When ScZrRuRh in F$\bar{4}$3m, #216 is calculated with DFT (r2SCAN), the energy above the convex hull is 36 meV/atom, the cohesive energy E$_c$ is 6.22 eV/atom, the total DOS at the Fermi energy is 0.33 per eV per atom, the bare electronic specific heat coefficient γ is 3.08 mJ/(mol K²) and the volumetric mass density is 8.33 g cm⁻³. When NiZr4S8 in C2/m is calculated with DFT (r2SCAN), the energy above the convex hull is 50 meV/atom, the cohesive energy E$_c$ is 5.55 eV/atom, the total DOS at the Fermi energy is 0.30 per eV per atom, the bare electronic specific heat coefficient γ is 9.4 mJ/(mol K²) and the volumetric mass density is 4.26 g cm⁻³. We ran PBEsol+DMFT on In2PdAu3Sn3 in P3m1 and found that its linear specific heat coefficient γ is 7.533 mJ/(mol K²). We ran r²SCAN+rVV10 on CuInSiTe$_4$ in I$\bar{4}$, #82 and found that its Cv (T = 50 K) is 77.7 J/(mol K), its Cv (T = 100 K) is 125.3 J/(mol K), its Cv (T = 200 K) is 156.8 J/(mol K), its Cv (T = 298 K) is 165.9 J/(mol K), its Cv (T = 600 K) is 172.2 J/(mol K) and its Cv (T = 1000 K) is 173.6 J/(mol K). When CaLa$_{14}$Y in P4/mmm, #123 is calculated with DFT (r2SCAN), the energy above the convex hull is 25 meV/atom, the cohesive energy E$_c$ is 3.80 eV/atom, the total DOS at the Fermi energy is 1.42 per eV per atom, the bare electronic specific heat coefficient γ is 53.6 mJ/(mol K²) and the volumetric mass density is 5.71 g cm⁻³. When SrCa$_2$MgRh in P4/mmm, #123 is calculated with DFT (r2SCAN), the energy above the convex hull is 84 meV/atom, the cohesive energy E$_c$ is 2.81 eV/atom, the total DOS at the Fermi energy is 0.63 per eV per atom, the bare electronic specific heat coefficient γ is 7.45 mJ/(mol K²) and the volumetric mass density is 3.05 g cm⁻³. We ran PBEsol+DMFT on ZrNb3Si2 in Fmm2 (-1% biaxial strain in the (010) plane) and found that its linear specific heat coefficient γ is 10.386 mJ/(mol K²). We ran r²SCAN, harmonic on CuHg$_2$AlS$_4$ in I$\bar{4}$, #82 and found that its ω$_{upper}$/ω$_{lower}$ of the lowest phonon gap (r2SCAN, 1 if none) is 1.34, its r2SCAN ZPE is 36.6 meV/atom and its r2SCAN vibrational entropy at 298 K is 281.6 J/(mol K). We ran DFT (r2SCAN) on La$_2$RhPt$_6$B in R$\bar{3}$m, #166 and found that its energy above the convex hull is 92 meV/atom, its cohesive energy E$_c$ is 6.19 eV/atom, its total DOS at the Fermi energy is 0.60 per eV per atom, its bare electronic specific heat coefficient γ is 14.2 mJ/(mol K²), its volumetric mass density is 13.99 g cm⁻³ and its formation enthalpy with spin-orbit coupling is -0.801 eV/atom. When Ca$_2$SiO$_4$ in P2$_1$/c, #14 is calculated with DFT (r2SCAN), the lattice vibrational entropy at 50 K is 4.9 J/(mol K), the lattice vibrational entropy at 100 K is 25.9 J/(mol K), the lattice vibrational entropy at 200 K is 78.4 J/(mol K), the lattice vibrational entropy at 298 K is 123.9 J/(mol K), the lattice vibrational entropy at 600 K is 224.0 J/(mol K) and the lattice vibrational entropy at 1000 K is 307.3 J/(mol K). Experimentally, it has a standard entropy of 127.7 J/(mol K) (β (larnite), 298 K). We ran PBEsol+DMFT on GdCo$_2$Si$_2$ in P4/mmm, #123 (on the lattice of GdIr2Si2) and found that its linear specific heat coefficient γ is 17.140 mJ/(mol K²). We ran DFT (r2SCAN) on La5MgSn3 in P63/mcm and found that its energy above the convex hull is 35 meV/atom, its cohesive energy E$_c$ is 4.18 eV/atom, its total DOS at the Fermi energy is 0.55 per eV per atom, its bare electronic specific heat coefficient γ is 11.70 mJ/(mol K²), its volumetric mass density is 6.22 g cm⁻³ and its formation enthalpy with spin-orbit coupling is -0.724 eV/atom. When VRh$_5$Pt$_6$ in Immm, #71 is calculated with DFT (r2SCAN), the energy above the convex hull is 40 meV/atom, the cohesive energy E$_c$ is 5.69 eV/atom, the total DOS at the Fermi energy is 1.20 per eV per atom, the bare electronic specific heat coefficient γ is 34.0 mJ/(mol K²), the volumetric mass density is 16.67 g cm⁻³ and the formation enthalpy with spin-orbit coupling is -0.200 eV/atom. When Mg4Rh2PdAg in R-3m is calculated with DFT (r2SCAN), the energy above the convex hull is 9 meV/atom, the cohesive energy E$_c$ is 3.59 eV/atom, the total DOS at the Fermi energy is 0.25 per eV per atom, the bare electronic specific heat coefficient γ is 4.64 mJ/(mol K²) and the volumetric mass density is 6.92 g cm⁻³. We ran DFT (r2SCAN) on CeOs$_2$Si$_2$ in I4/mmm, #139 and found that its energy above the convex hull is 0.0 meV/atom, its cohesive energy E$_c$ is 6.69 eV/atom, its total DOS at the Fermi energy is 0.82 per eV per atom, its bare electronic specific heat coefficient γ is 9.70 mJ/(mol K²), its volumetric mass density is 11.11 g cm⁻³ and its formation enthalpy with spin-orbit coupling is -0.763 eV/atom. We ran DFT (r2SCAN) on Fe$_3$IrP$_8$ in P2/m, #10 and found that its energy above the convex hull is 62 meV/atom, its cohesive energy E$_c$ is 4.50 eV/atom, its total DOS at the Fermi energy is 0.14 per eV per atom, its bare electronic specific heat coefficient γ is 4.0 mJ/(mol K²), its volumetric mass density is 6.34 g cm⁻³ and its formation enthalpy with spin-orbit coupling is -0.476 eV/atom. When MgNiGe in Pnma, #62 is calculated with r²SCAN, harmonic, the ω$_{upper}$/ω$_{lower}$ of the lowest phonon gap (r2SCAN, 1 if none) is 1, the r2SCAN ZPE is 34.7 meV/atom and the r2SCAN vibrational entropy at 298 K is 91.2 J/(mol K). When LaNiPdSnAs in P4/nmm is calculated with DFT (r2SCAN), the energy above the convex hull is 72 meV/atom, the cohesive energy E$_c$ is 4.64 eV/atom, the total DOS at the Fermi energy is 0.49 per eV per atom, the bare electronic specific heat coefficient γ is 5.75 mJ/(mol K²), the volumetric mass density is 8.31 g cm⁻³ and the formation enthalpy with spin-orbit coupling is -0.875 eV/atom. We ran DFT (r2SCAN) on Mn$_3$Ni$_4$Al in I4/mmm, #139 and found that its energy above the convex hull is 15 meV/atom, its cohesive energy E$_c$ is 4.37 eV/atom, its total DOS at the Fermi energy is 0.42 per eV per atom, its bare electronic specific heat coefficient γ is 7.92 mJ/(mol K²) and its volumetric mass density is 7.25 g cm⁻³. When a-La–Sc–Ti–Zr–O (13 at.% La, 9.6 at.% Sc, 8.5 at.% Ti, 5.9 at.% Zr and 62.9 at.% O) is calculated with r²SCAN+rVV10 (remark: a learned potential made the glass), the S$_{vib}$(300 K) is 2.47 k_B per atom and the energy of zero-point motion is 64.1 meV/atom. We ran r²SCAN+rVV10 on a-Si–Zr–O (25.3 at.% Si, 8 at.% Zr and 66.7 at.% O) (remark: a learned potential made the glass; the cells have voids) and found that its S$_{vib}$(300 K) is 1.86 k_B per atom and its energy of zero-point motion is 95.7 meV/atom. We ran DFT (r2SCAN) on Sr$_2$Ir$_4$GeAs$_3$ in P$\bar{4}$m2, #115 and found that its energy above the convex hull is 69 meV/atom, its cohesive energy E$_c$ is 5.11 eV/atom, its total DOS at the Fermi energy is 0.32 per eV per atom, its bare electronic specific heat coefficient γ is 7.6 mJ/(mol K²), its volumetric mass density is 11.05 g cm⁻³ and its formation enthalpy with spin-orbit coupling is -0.641 eV/atom. We ran PBEsol+DMFT on Ni$_2$Ge in P6$_3$/mmc, #194 (-1% biaxial strain in the (11-20) plane) and found that its linear specific heat coefficient γ is 5.223 mJ/(mol K²). We ran DFT (r2SCAN) on Ni12Sn3Bi in P4/mmm and found that its energy above the convex hull is 57 meV/atom, its cohesive energy E$_c$ is 4.29 eV/atom, its total DOS at the Fermi energy is 0.27 per eV per atom, its bare electronic specific heat coefficient γ is 10.2 mJ/(mol K²), its volumetric mass density is 10.3 g cm⁻³ and its formation enthalpy with spin-orbit coupling is -0.031 eV/atom. We ran DFT (r2SCAN) on Sr$_2$Ni$_2$Au in Immm, #71 and found that its energy above the convex hull is 142 meV/atom, its cohesive energy E$_c$ is 3.48 eV/atom, its total DOS at the Fermi energy is 0.49 per eV per atom, its bare electronic specific heat coefficient γ is 5.80 mJ/(mol K²), its volumetric mass density is 7.49 g cm⁻³ and its formation enthalpy with spin-orbit coupling is -0.225 eV/atom. When Mg6HfO8 in Fm-3m is calculated with DFT (r2SCAN), the lattice vibrational entropy at 50 K is 8 J/(mol K), the lattice vibrational entropy at 100 K is 39 J/(mol K), the lattice vibrational entropy at 200 K is 141 J/(mol K), the lattice vibrational entropy at 298 K is 243 J/(mol K), the lattice vibrational entropy at 600 K is 466 J/(mol K) and the lattice vibrational entropy at 1000 K is 650 J/(mol K). When Li$_3$Ni$_2$SbO$_6$ in C2/m, #12 is calculated with r²SCAN+U, the Cv (T = 50 K) is 19 J/(mol K), the Cv (T = 100 K) is 77 J/(mol K), the Cv (T = 200 K) is 179 J/(mol K), the Cv (T = 298 K) is 230 J/(mol K), the Cv (T = 600 K) is 280 J/(mol K) and the Cv (T = 1000 K) is 292 J/(mol K). When NaLiCrCl$_6$ in P312, #149 is calculated with r²SCAN+U, the energy above the convex hull is 88 meV/atom, the total DOS at the Fermi energy is 0.60 per eV per atom, the bare electronic specific heat coefficient γ is 12.69 mJ/(mol K²) and the volumetric mass density is 2.45 g cm⁻³. When Fe$_6$Zn$_2$B in Fm$\bar{3}$m, #225 is calculated with DFT (r2SCAN), the energy above the convex hull is 129 meV/atom, the cohesive energy E$_c$ is 4.09 eV/atom, the total DOS at the Fermi energy is 0.35 per eV per atom, the bare electronic specific heat coefficient γ is 7.47 mJ/(mol K²) and the volumetric mass density is 7.57 g cm⁻³. When La$_2$Mn$_2$Si$_2$C in C2/m, #12 is calculated with DFT (r2SCAN), the energy above the convex hull is 30 meV/atom, the cohesive energy E$_c$ is 5.01 eV/atom, the total DOS at the Fermi energy is 0.47 per eV per atom, the bare electronic specific heat coefficient γ is 7.84 mJ/(mol K²) and the volumetric mass density is 5.69 g cm⁻³. When ordered CaTa$_{0.5}$Nb$_{0.5}$N$_2$ in P2/m, #10 is calculated with DFT (r2SCAN), the energy above the convex hull is 36 meV/atom, the cohesive energy E$_c$ is 6.12 eV/atom, the total DOS at the Fermi energy is 0.35 per eV per atom, the bare electronic specific heat coefficient γ is 3.28 mJ/(mol K²), the volumetric mass density is 7.06 g cm⁻³ and the formation enthalpy with spin-orbit coupling is -1.406 eV/atom. We ran DFT (r2SCAN) on YVGe$_3$ in P6$_3$/mmc, #194 and found that its energy above the convex hull is 31 meV/atom, its cohesive energy E$_c$ is 4.60 eV/atom, its total DOS at the Fermi energy is 0.16 per eV per atom, its bare electronic specific heat coefficient γ is 1.90 mJ/(mol K²) and its volumetric mass density is 6.42 g cm⁻³.